DFT results

YZrSb [P4/nmm]; r²SCAN+rVV10; plasma frequency 3.30 eV; rms Fermi velocity 3.92 ×10⁵ m/s; resistivity times mean free path 19.9 ×10⁻¹⁶ Ω m²; lowest plasma frequency 2.07 eV; highest plasma frequency 3.77 eV; resistivity times mean free path along best axis 15.7 ×10⁻¹⁶ Ω m²
ZrTi2Au6 [C2/m]; r²SCAN; field gradient Vzz (Zr) -1.63 ×10²¹ V/m²; field gradient's asymmetry (Zr) 0.95; quadrupole coupling size (Zr) 6.92 MHz; highest NQR line (Zr) 1.85 MHz; field gradient's asymmetry (Ti) 1
diamond-cubic Ge [Fd-3m], In on Ge's site next to S on Ge's site; r²SCAN; lowest energy found relative to the nearest pair (charge +1, 4.01 Å apart) 0.82 eV; lowest energy found relative to the nearest pair (charge +1, 4.71 Å apart) 0.94 eV; lowest energy found relative to the nearest pair (charge +1, 5.68 Å apart) 0.97 eV
CrPd9Cu2 [P4/mmm]; r²SCAN; states at the Fermi level 1.23 per eV per atom
AgCu2F6 [C2/m], at 300 K; r²SCAN; frequency below which heat is carried in 100 nm grains (50%) 58 cm-1; frequency below which heat is carried in 100 nm grains (90%) 184 cm-1
cubic SiC2N4(111) deposited on hexagonal AcBr3(10-10); r²SCAN+rVV10; shortest distance across 2.29 Å
amorphous O0.6Ga0.4, Gd at the Ga position (Gd_Ga); HSE (remark: this method missed its lab check; a learned potential made the glass); standard deviation over sites of the vertical level above valence band (charge +1 to 0) 0.39 eV
ordered Sn2PbS0.5Te2.5 [P3m1]; HSE; lattice constant a 4.466 Å; lattice constant c 21.87 Å; density 6.857 g/cm³; mean distance to the nearest neighbour 3.126 Å; shortest distance from S to its first shell of neighbours 2.964 Å; longest distance from S to its first shell of neighbours 3.040 Å
Mg3Rh2PdIn3 [P-62m]; r²SCAN; width of hyperbolic range 0.00 eV; mean interband ε2 from 800 to 2500 nm 35
Ca4MgCu [F-43m]; r²SCAN; bulk modulus 26 GPa
VMoGaC [P6_3mc]; r²SCAN; field gradient Vzz (V) 0.91 ×10²¹ V/m²; field gradient's asymmetry (V) 0.00; quadrupole coupling size (V) 1.14 MHz; highest NQR line (V) 0.244 MHz; field gradient Vzz (Mo) 1.58 ×10²¹ V/m²; field gradient's asymmetry (Mo) 0.00
LaB2C2 [P4/mbm]; r²SCAN with spin–orbit coupling (remark: The undoped crystal's own electrons and holes change the coefficient by 10 μV/K or more up to 10²¹ per cm³ at 300 K, up to 10²¹ at 600 K and up to 10²¹ at 900 K, and the second set's often at heavier doping and lower temperature too. Those values, of which some even have their sign reversed, hang on the overlap, and on giving electrons and holes the same relaxation time. r2SCAN can close a real gap); undoped conductivity over relaxation time (300 K) 450 ×10¹⁸ per Ω m s; undoped conductivity over relaxation time (600 K) 450 ×10¹⁸ per Ω m s; undoped conductivity over relaxation time (900 K) 450 ×10¹⁸ per Ω m s
MgZnO2 [P3m1], Cu on Mg's site; r²SCAN, against HSE06's band edges; defect's donor level, below the conduction-band bottom 2.55 eV; defect's acceptor level, above the valence-band top 3.00 eV; defect's deepest level, from the nearer band edge 0.99 eV
Sr5(O2)(PO4)3 [P6_3/m]; r²SCAN; calculated band gap 0.0 eV
C3I3P3 [R-3c], at 3 GPa; rVV10; hole mass (harmonic mean over directions) 0.914 m_e
Nb3W [Immm]; TPSS; density of states within about 0.2 eV of the Fermi level 1.051 states/eV per atom; mean Fermi velocity 4.682 10⁵ m/s